First-principles data

orthorhombic GdSrO2F (No. 62); an estimate of Ce³⁺'s light (r2SCAN+U ΔSCF and a learned potential's force constants); predicted Stokes shift ΔS of the Ce³⁺ activator 0.59 eV; est. emission FWHM per band (Ce³⁺ doublet, 300 K) 323 meV